First-principles data

r2SCAN+U+rVV10 predicts that Br$_{9}$K$_{3}$Ti$_{2}$ [P2$_{1}$] has a magnetic moment per atom of 0.00 μ_B/atom.

r²SCAN predicts that Pt$_{12}$Ti$_{3}$V [P4/mmm] has a magnetic moment per atom of 0.12 μ_B/atom.

r2SCAN+U predicts that Ag$_{5}$Co$_{3}$MnNiO$_{10}$ [C2] has a magnetic moment per atom of 0.00 μ_B/atom.

r²SCAN predicts that GePdYb [Imm2] has a magnetic moment per atom of 0.01 μ_B/atom.

r²SCAN predicts that LaPRh$_{3}$ [I4mm] has a magnetic moment per atom of 0.00 μ_B/atom.

r²SCAN predicts that CoNiRhTa [Pmmm] has a magnetic moment per atom of 0.22 μ_B/atom.

r²SCAN predicts that FeZn$_{2}$Zr$_{5}$ [Pbam] has a magnetic moment per atom of 0.00 μ_B/atom.

r²SCAN gives Fe6Al2H [Fm-3m] a magnetic moment per atom of 1.61 μ_B/atom.

r²SCAN gives BiO$_{6}$OsSc [P-31c] a magnetic moment per atom of 0.22 μ_B/atom.

r2SCAN+U gives Cu$_{2}$FeO$_{6}$Sb [Ibca] a magnetic moment per atom of 0.00 μ_B/atom.

r²SCAN gives U3O8 [Cmmm] a magnetic moment per atom of 0.18 μ_B/atom.

WC gives CCo$_{2}$RuSc [P4/mmm] (+2% biaxial strain in the (001) plane) a magnetic moment per atom of 0.20 μ_B/atom.

r²SCAN predicts that ClCs$_{2}$F$_{6}$Re [C2/m] has a magnetic moment per atom of 0.20 μ_B/atom.

r²SCAN predicts that Ca2MnO3 [Immm] (+2.4% uniaxial strain along [010]) has a magnetic moment per atom of 0.00 μ_B/atom.

HSE predicts that Fe$_{3}$Ir$_{4}$Si [I4/mmm] has a magnetic moment per atom of 0.00 μ_B/atom.

vdW-DF3-opt2 predicts that ClFeO [Pmmn] (remark: in its own antiferromagnetic order) has a magnetic moment per atom of 0.00 μ_B/atom.

r²SCAN predicts that Co$_{3}$Sn$_{2}$Ti$_{2}$ [R3m] (remark: the magnetic order is undecided) has a magnetic moment per atom of 0.00 μ_B/atom.

r²SCAN predicts that MnRh$_{2}$Se$_{4}$ [Fd-3m] has a magnetic moment per atom of 0.00 μ_B/atom.

r²SCAN predicts that AlB$_{8}$V$_{3}$ [P-6m2] has a magnetic moment per atom of 0.00 μ_B/atom.

r²SCAN predicts that Au$_{6}$Cu$_{5}$Fe [Immm] has a magnetic moment per atom of 0.00 μ_B/atom.

r²SCAN gives La$_{2}$RhSr [P6$_{3}$/mmc] a magnetic moment per atom of 0.14 μ_B/atom.

RPBE gives chalcopyrite As$_{2}$GeMn (remark: in its own antiferromagnetic order) a magnetic moment per atom of 0.00 μ_B/atom.

r2SCAN+rVV10 predicts that Br$_{8}$Cd$_{2}$CsNp [P-3] has a magnetic moment per atom of 0.33 μ_B/atom.

r²SCAN predicts that Sc7As3 [P63mc] has a magnetic moment per atom of 0.11 μ_B/atom.

r2SCAN+rVV10 predicts that C$_{16}$H$_{14}$N$_{2}$NiO$_{5}$ [P-1] has a magnetic moment per atom of 0.00 μ_B/atom.

GGA-PBEsol predicts that C$_{4}$MoTi$_{4}$ [I4/m] has a magnetic moment per atom of 0.00 μ_B/atom.

r²SCAN predicts that AlFe$_{2}$Zn [I4/mmm] (spins alternating (110) planes) has a magnetic moment per atom of 0.17 μ_B/atom.

GGA-PBEsol predicts that Hf5Mn4Cu [P4/mmm] has a magnetic moment per atom of 0.19 μ_B/atom.

In the lab, unstrained Fe3Pt (Cu3Au type, Pm-3m) shows a saturation moment per atom of 2.24 μB (0 K, ordered state). r²SCAN predicts that L12 Fe3Pt [Pm-3m] (-1.5% biaxial strain in the (111) plane) has a magnetic moment per atom of 2.32 μ_B/atom.

r2SCAN+U+rVV10 gives InCrO3 [Pnma] a magnetic moment per atom of 0.00 μ_B/atom.

AM05 predicts that CoTiNi2N [P4/mmm] (on the lattice of CoPtNi2N) has a magnetic moment per atom of 0.00 μ_B/atom.

r2SCAN+rVV10 predicts that BaBr$_{6}$HgNp [P312] has a magnetic moment per atom of 0.33 μ_B/atom.